Calculated properties

Crystal  Symmetry  Method  Result
thortveitite-type cadmium pyroarsenate  #12  r²SCAN  average electron effective mass 0.31 m_0
Zr3Ir2PtAl3  #189  r²SCAN  theoretical Eg (with SOC) 0.00 eV